DFT results

r2SCAN shifted to the HSE06 gap gives rubidium copper palladium sulfide (RbCuPdS5) in P21/m, monoclinic a refractive index at long wavelengths of 2.70, an electronic permittivity of 7.28, a refractive index at 589 nm of 3.82, a birefringence at long wavelengths of 0.158, a birefringence at 589 nm of 1.103 and an onset of direct absorption at 1 per μm of 2.05 eV.
r2SCAN+U shifted to the HSE06 gap predicts that lithium nickel palladium oxide (Li4NiPd3O8) in C2/m, monoclinic has a refractive index at long wavelengths of 2.59, an electronic permittivity of 6.70, a refractive index at 589 nm of 3.13, a birefringence at long wavelengths of 0.458, a birefringence at 589 nm of 1.028 and an onset of direct absorption at 1 per μm of 2.10 eV.
r2SCAN shifted to the HSE06 gap with spin–orbit coupling predicts that ordered Ba0.5Sr1.5Pb in Pmc21, orthorhombic has a refractive index at long wavelengths of 4.24, an electronic permittivity of 18.0, a refractive index at 589 nm of 3.10, a birefringence at long wavelengths of 0.296, a birefringence at 589 nm of 0.161 and an onset of direct absorption at 1 per μm of 0.45 eV.
When CsPbI3 (phase not stated) is measured, the refractive index is 2.46 (at 435 nm). r2SCAN shifted to the HSE06 gap with spin–orbit coupling predicts that delta-CsPbI3 in Pnma, orthorhombic has a refractive index at long wavelengths of 2.26, an electronic permittivity of 5.09, a refractive index at 589 nm of 2.48, a birefringence at long wavelengths of 0.074, a birefringence at 589 nm of 0.117 and an onset of direct absorption at 1 per μm of 2.54 eV.
r2SCAN shifted to the HSE06 gap predicts that actinium mercury oxide (Ac2HgO4) in C2/m, monoclinic has a refractive index at long wavelengths of 1.99, an electronic permittivity of 3.98, a refractive index at 589 nm of 2.04, a birefringence at long wavelengths of 0.135, a birefringence at 589 nm of 0.145 and a Abbe number of 29.
r2SCAN+rVV10 shifted to the HSE06 gap gives C9H9ClCuN5 in P-1 a refractive index at long wavelengths of 1.81, an electronic permittivity of 3.29, a refractive index at 589 nm of 1.86, a birefringence at long wavelengths of 0.415, a birefringence at 589 nm of 0.467 and a Abbe number of 24.
r2SCAN+rVV10 shifted to the HSE06 gap predicts that potassium thorium phosphide (K2ThP2) in P-3m1, trigonal has a refractive index at long wavelengths of 2.81, an electronic permittivity of 7.91, a refractive index at 589 nm of 3.94, a birefringence at long wavelengths of 0.253, a birefringence at 589 nm of 0.852 and an onset of direct absorption at 1 per μm of 1.93 eV.
r2SCAN shifted to the HSE06 gap predicts that cadmium palladium oxide (Cd6PdO8) in Fm-3m, cubic has a refractive index at long wavelengths of 2.26, an electronic permittivity of 5.10, a refractive index at 589 nm of 2.38, an onset of direct absorption at 1 per μm of 3.24 eV, a calculated onset above band gap of 1.71 eV and an onset of direct absorption at 10 per μm of 3.63 eV.
r2SCAN+rVV10 shifted to the HSE06 gap gives rubidium sodium neptunium chloride (Rb2NaNpCl6) in P21/c, monoclinic a refractive index at long wavelengths of 1.63, an electronic permittivity of 2.66, a refractive index at 589 nm of 1.65, a birefringence at long wavelengths of 0.015, a birefringence at 589 nm of 0.018 and a Abbe number of 45.
r2SCAN+rVV10 shifted to the HSE06 gap gives zirconium tin sulfide (ZrSnS3) in P21/m, monoclinic a refractive index at long wavelengths of 3.25, an electronic permittivity of 10.6, a refractive index at 589 nm of 4.05, a birefringence at long wavelengths of 0.806, a birefringence at 589 nm of 2.276 and an onset of direct absorption at 1 per μm of 0.84 eV.
r2SCAN+rVV10 shifted to the HSE06 gap predicts that C7H5N3O2 in P-1, triclinic has a refractive index at long wavelengths of 1.86, an electronic permittivity of 3.48, a refractive index at 589 nm of 1.94, a birefringence at long wavelengths of 0.711, a birefringence at 589 nm of 0.809 and a Abbe number of 15.
r2SCAN+rVV10 shifted to the HSE06 gap predicts that C26H28O2S4 in P-1, triclinic has a refractive index at long wavelengths of 2.54, an electronic permittivity of 6.45, a refractive index at 589 nm of 1.69, a birefringence at long wavelengths of 1.859, a birefringence at 589 nm of 1.272 and an onset of direct absorption at 1 per μm of 0.91 eV.
r2SCAN+rVV10 shifted to the HSE06 gap predicts that yttrium gold tin selenide (YAuSnSe3) in Pnma, orthorhombic has a refractive index at long wavelengths of 3.31, an electronic permittivity of 11.0, a refractive index at 589 nm of 4.16, a birefringence at long wavelengths of 0.127, a birefringence at 589 nm of 0.411 and an onset of direct absorption at 1 per μm of 1.58 eV.
r2SCAN+U shifted to the HSE06 gap predicts that barium mercury nickel fluoride (BaHgNiF6) in P-31c, trigonal has a refractive index at long wavelengths of 1.55, an electronic permittivity of 2.40, a refractive index at 589 nm of 1.57, a birefringence at long wavelengths of 0.029, a birefringence at 589 nm of 0.033 and a Abbe number of 48.
r2SCAN+rVV10 shifted to the HSE06 gap predicts that Cs2InAlCl6 in Fm-3m has a refractive index at long wavelengths of 1.84, an electronic permittivity of 3.39, a refractive index at 589 nm of 1.90, a Abbe number of 19, an onset of direct absorption at 1 per μm of 3.98 eV and a calculated onset above band gap of 0.47 eV.
r2SCAN shifted to the HSE06 gap gives thulium silver hafnium sulfide (TmAgHfS4) in Imma, orthorhombic a refractive index at long wavelengths of 2.60, an electronic permittivity of 6.75, a refractive index at 589 nm of 2.87, a birefringence at long wavelengths of 0.043, a birefringence at 589 nm of 0.007 and an onset of direct absorption at 1 per μm of 1.91 eV.
r2SCAN shifted to the HSE06 gap predicts that CuV(PO4)2 in P21/m has a refractive index at long wavelengths of 1.94, an electronic permittivity of 3.78, a refractive index at 589 nm of 2.03, a birefringence at long wavelengths of 0.136, a birefringence at 589 nm of 0.188 and an onset of direct absorption at 1 per μm of 2.78 eV.
r2SCAN shifted to the HSE06 gap predicts that diopside-type CaMgGe2O6 has a refractive index at long wavelengths of 1.75, an electronic permittivity of 3.05, a refractive index at 589 nm of 1.77, a birefringence at long wavelengths of 0.029, a birefringence at 589 nm of 0.029 and a Abbe number of 48.
r2SCAN shifted to the HSE06 gap predicts that LuBi2O4Cl in P4/mmm, tetragonal has a refractive index at long wavelengths of 2.23, an electronic permittivity of 4.95, a refractive index at 589 nm of 2.31, a birefringence at long wavelengths of 0.069, a birefringence at 589 nm of 0.060 and an onset of direct absorption at 1 per μm of 2.93 eV.
r2SCAN+rVV10 shifted to the HSE06 gap predicts that lutetium niobium chloride (LuNb6Cl18) in R-3, rhombohedral has a refractive index at long wavelengths of 2.46, an electronic permittivity of 6.04, a refractive index at 589 nm of 2.60 and a birefringence at long wavelengths of 0.004.
r2SCAN shifted to the HSE06 gap predicts that Ra2Cu2CmNbO8 in P4/mmm, tetragonal has a refractive index at long wavelengths of 2.36, an electronic permittivity of 5.57, a refractive index at 589 nm of 2.67, a birefringence at long wavelengths of 0.334, a birefringence at 589 nm of 0.659 and an onset of direct absorption at 1 per μm of 2.14 eV.
r2SCAN+rVV10 shifted to the HSE06 gap gives rubidium lanthanum promethium selenide (Rb3La2PmSe6) in C2/m, monoclinic a refractive index at long wavelengths of 2.24, an electronic permittivity of 5.02, a refractive index at 589 nm of 2.39, a birefringence at long wavelengths of 0.118, a birefringence at 589 nm of 0.160 and a Abbe number of 11.
r2SCAN shifted to the HSE06 gap with spin–orbit coupling gives sodium scandium telluride (NaScTe2) in R-3m, rhombohedral a refractive index at long wavelengths of 2.77, an electronic permittivity of 7.66, a refractive index at 589 nm of 3.39, a birefringence at long wavelengths of 0.294, a birefringence at 589 nm of 0.716 and an onset of direct absorption at 1 per μm of 1.84 eV.
r2SCAN shifted to the HSE06 gap predicts that DyCoH6 in R-3m has a refractive index at long wavelengths of 2.49, an electronic permittivity of 6.20, a refractive index at 589 nm of 2.62, a birefringence at long wavelengths of 0.083, a birefringence at 589 nm of 0.102 and an onset of direct absorption at 1 per μm of 3.49 eV.